With r2SCAN+rVV10, we obtain for CsYbInSe3 (space group No. 63) a magnitude of CQ(In) of 191 MHz and a highest nuclear quadrupole resonance frequency of indium of 31.4 MHz.
Calculations on CsPbScI6 (space group No. 149) with r2SCAN+rVV10 yield an electric field gradient Vzz at Cs of -2.42 ×10²¹ V/m², an electric field gradient asymmetry η at the cesium nucleus of 0.00, a magnitude of CQ(Cs) of 0.201 MHz, a highest nuclear quadrupole resonance frequency of cesium of 0.043 MHz, an electric field gradient Vzz at Pb of 1.04 ×10²¹ V/m² and an electric field gradient asymmetry η at the lead nucleus of 0.00.
Calculations on RuPt6Zn (space group No. 123) with r2SCAN meta-GGA yield an energy width of the spin-wave spectrum of 777 meV.
With evGW0@r2SCAN, we obtain for In3Al2P3Sb2 (space group No. 44) a computed band-gap energy of 1.2 eV.